First-principles data

r²SCAN with HSE06 band edges gives Mg replacing Ga in As₄Ga₂SiZn in I4̄2m (growth conditions most conducive to defect formation) an E_form (E_F at midgap) of 0.22 eV.

r²SCAN with HSE06 band edges gives Al replacing Sc in cubic scandium fluoride (growth conditions most conducive to defect formation) an E_form (E_F at midgap) of 0.32 eV.

r²SCAN with HSE06 band edges predicts that Er replacing Li in lithium orthoniobate in I4̄3m (growth conditions most conducive to defect formation) (remark: further charges may be stable) has an E_form (E_F at midgap) of -1.05 eV.

r²SCAN with HSE06 band edges gives Pr replacing Ag in Ag₆O₈SeSi in I4₁/amd (defect on 8e at 0, 0.25, 0.11, at the chemical potentials of the phases the host would decompose to) (remark: further charges may be stable) an E_form (E_F at midgap) of 2.71 eV.

r²SCAN with HSE06 band edges gives Nd replacing Ca in larnite (dicalcium silicate) (at (0.02, 0.0, 0.3), Wyckoff 4e, for the growth condition that minimizes the defect's E_f) an E_form (E_F at midgap) of -0.62 eV.

r²SCAN with HSE06 band edges predicts that O replacing F in ordered Ga₀.₅Al₀.₅F₃ in R3̄ (growth conditions most conducive to defect formation) has an E_form (E_F at midgap) of 1.98 eV.

r²SCAN with HSE06 band edges gives a Bi-on-Zn antisite defect in Bi₂O₆ZnZr in R3 (growth conditions most conducive to defect formation) (remark: further charges may be stable) an E_form (E_F at midgap) of 0.15 eV.

r²SCAN with HSE06 band edges predicts that Cl replacing S in zinc-blende magnesium sulfide (growth conditions most conducive to defect formation) (remark: further charges may be stable) has an E_form (E_F at midgap) of -0.30 eV.

r²SCAN with HSE06 band edges gives Ca vacancy in CaPdP2O7 in Imma (in the growth that favours it most) (remark: further charges may be stable) an E_form (E_F at midgap) of 0.85 eV.

r²SCAN with HSE06 band edges predicts that Cs vacancy in CsK2Ho(PO4)2 in P-3m1 (in the growth that favours it most) (remark: further charges may be stable) has an E_form (E_F at midgap) of -0.28 eV.

r²SCAN with HSE06 band edges predicts that Al on Mg's site in Mg2NbN3 in C2/c (in the growth that favours it most) (remark: further charges may be stable) has an E_form (E_F at midgap) of 0.24 eV.

r²SCAN with HSE06 band edges gives a B-site vacancy in B₂S₆Sr₃ in C2/c (growth conditions most conducive to defect formation) (remark: further charges may be stable) an E_form (E_F at midgap) of 1.24 eV.

r²SCAN+rVV10 with HSE06 band edges predicts that S on Se's site in Sb8Se3S9 in P-1 (site 2i at 0.1 0.87 0.94, in the growth that favours it most) (remark: further charges may be stable) has an E_form (E_F at midgap) of -0.04 eV.

r²SCAN with HSE06 band edges gives F replacing O in Ca₂O₂₀Si₈Th in I422 (Wyckoff site 16k, x = 0.11, y = 0.26, z = 0.92, growth conditions minimizing the defect formation energy) an E_form (E_F at midgap) of 0.22 eV.

r²SCAN+rVV10 with HSE06 band edges gives a Bi-site vacancy in Bi₂GeS₄ in R3̄m (growth conditions most conducive to defect formation) (remark: further charges may be stable; By its imaginary polar vibration the perfect crystal would distort at 0 K, and these numbers are for the undistorted form) an E_form (E_F at midgap) of 0.68 eV.

r²SCAN with HSE06 band edges gives N replacing S in K₃O₃SV in P2₁/m (growth conditions most conducive to defect formation) an E_form (E_F at midgap) of 2.63 eV.